Lu2MgZrS6 in C2/m / r²SCAN / mass per unit volume: 4.82 g cm⁻³ / formation energy ΔEcp relative to the most competing phases: 38 meV/atom / cohesion energy: 5.39 eV atom⁻¹
TmMoO4F in C2/m, Cl replacing O, site 4i at 0.26 0 0.45, in the growth that favours it most / r²SCAN with HSE06 band edges (remark: further charges may be stable) / defect formation energy at mid-gap: 1.07 eV
SrCeAg2Br8 in P-1 / r²SCAN+rVV10 / cell volume per atom: 32 Å3/atom
Zr3SSe3Te2 in P3m1, As replacing Te (site 1 of 2), 1 in 8 / HSE06+D3(BJ) / average DOS within approximately ±0.4 eV of the Fermi level: 0.137 states/eV per atom